First-principles data

Calculations on W2CoPd4Cu (P4/mmm, #123) with SevenNet-0 (machine-learned potential) yield a volume of 14.3 Å³ per atom.
Calculations on ordered W0.25Mo0.75P1.5Sb0.5 (Cm, #8) with PBEsol yield a volume of 16.0 Å³ per atom.